Calculated properties

| Crystal | Symmetry | Theory | Remark | Result |
|---|---|---|---|---|
| CsInBr3 | P-1 | r²SCAN | - | cell volume 436.9 Å³; number of formula units Z 2 |
| Ti4TaWAl6 | C2/m | PBEsol | - | volume of the unit cell 375.6 Å³; number of atoms in the cell 24 |
| Ba2YZn4O8 | Cmmm | MACE-MPA-0 (machine-learned potential) | - | cell volume V 435.8 Å³; number of atoms in the cell 30 |
| Hf6MnZn5 | Immm, no. 71 | SevenNet-l3i5 (machine-learned potential) | - | cell volume 423.9 Å³; number of formula units Z 2 |
| Cu2CdPbS2Se2 | Fmm2 | LDA | - | unit cell volume 717.3 Å³; number of formula units Z 4 |
| ScVO4 | C2/m | r²SCAN | - | conventional cell volume 635.5 Å³; number of formula units Z 8 |
| BeCAs2 | I-42d | HSE06 | - | unit cell volume 480.6 Å³; number of atoms in the cell 32 |
| MoSn15Ge8Si7As | P1 | r²SCANh | - | volume of the unit cell (Z = 1) 885.4 Å³ |
| iron trifluoride | Pmma, no. 51 | r²SCAN+U | - | unit-cell volume (Z = 6) 304.6 Å³; volume per atom 12.69 Å³ |
| ordered Mg0.75Cd0.25Te | P-43m, no. 215 | r²SCAN+rVV10 | - | unit cell volume (8 atoms) 269.4 Å³ |
| ordered GaTe0.5S0.5 | R-3m, no. 166 | PET-OMat-S (machine-learned potential) | - | unit cell volume (hexagonal axes, 12 atoms) 267.0 Å³ |
| α-cobalt iodide | P-3m1, no. 164 | r²SCAN+rVV10 | - | unit-cell volume (Z = 1) 91.74 Å³ |
| BiInO2 | P6_3/mmc, no. 194 | r²SCANh | - | conventional cell volume (8 atoms) 132.7 Å³; volume per atom 16.59 Å³ |
| MoV3C4 | Pmm2, no. 25 | PBEsol | - | unit cell volume (8 atoms) 91.84 Å³ |
| tungsten diphosphide | Cmc2_1, no. 36 | LDA | - | volume of the unit cell 172.4 Å³; number of formula units Z 4 |
| MgSnSSe | R3m | PBEsol | - | unit cell volume (hexagonal axes, 12 atoms) 266.2 Å³ |
| Ge2SiC | Pmm2, no. 25 | PET-MAD-S 1.6 (machine-learned potential) | doubtful: it relaxed to a cell whose proportions differ from the given one's by over 8% | conventional cell volume (4 atoms) 63.65 Å³; volume per atom 15.91 Å³ |
| GeInSbSe | P3m1, no. 156 | BEEF-vdW | - | cell volume V (Z = 1) 128.4 Å³; volume per atom 32.11 Å³ |
| CoPt4Ni | P4/mmm, no. 123 | r²SCAN | - | conventional cell volume (Z = 1) 83.68 Å³; volume per atom 13.95 Å³ |
| LaZnAl | Imm2, no. 44 | r²SCAN | - | unit cell volume (Z = 4) 276.0 Å³ |
| MgPbHg2S4 | I-42m, no. 121 | PBEsol | - | conventional cell volume 425.1 Å³; number of atoms in the cell 16 |
| InAl2BAs4 | R3m, no. 160 | GFN1-xTB (tight binding) | - | conventional cell volume (hexagonal axes, 24 atoms) 494.6 Å³ |
| CaPbGeBr6 | P-31c, no. 163 | r²SCAN+rVV10 | - | unit cell volume (Z = 2) 585.0 Å³; volume per atom 32.50 Å³ |
| NiAu7 | I4/mmm, no. 139 | SevenNet-0 (machine-learned potential) | doubtful | unit cell volume (Z = 2) 276.4 Å³ |